Calculated properties

C₁₅H₁₅F₂N₃O₄S [P1̄] | r2SCAN+rVV10 | distance to the next valence band: 0.00 eV
Ca₂Zr₇O₁₆ [R3̄] | GW (G₀W₀@r2SCAN) | calculated band gap: 6.0 eV
NbC (100)/FePt (001) interface | r2SCAN+rVV10 | work of separation: 3.41 J/m² | shortest distance across: 2.03 Å | contact potential: -0.791 eV
NpMn2Si2 [P4/mmm] | LDA | magnetic moment: 0.6 μB per atom
Au₂P₂Se₆ [C2/m] | r2SCAN+rVV10 | calculated band gap: 0.0 eV
Pb2Ga2S5 [Pbca] | r²SCAN | formation energy: -0.8 eV per atom
Sc4AgAl3 [Pmmm] | r²SCAN | permittivity at 633 nm (ε1): -1.9 | permittivity at 633 nm (ε2): 22
Cd₆Zn₂SSe₇ [P3m1] | Stillinger-Weber (force field) | shear modulus (Hill average): 31.41 GPa | Young's modulus (Hill average): 79.77 GPa | elastic constant C11: 107.4 GPa | elastic constant C12: 38.71 GPa | elastic constant C13: 32.21 GPa | elastic constant C33: 99.69 GPa
Ba₃MnNpS₆ [R3̄c] | r2SCAN+rVV10 | magnetic moment: 0.0 μB per atom
CsCrAs₂S₇ [C2] | PBEsol+DMFT (remark: not the ground state) | largest lasting moment of a d shell in the paramagnet: 3.101 μB | largest instantaneous moment of a d shell: 3.307 μB
Ba₆Bi₂PTe [P2₁/c] | r2SCAN+rVV10 | volume: 45 Å³ per atom
In₆WO₁₂ (0001)/PtF₄ (100) interface | r2SCAN+rVV10 | work of separation: 0.86 J/m² | shortest distance across: 2.00 Å | interface dipole: -2.43 eV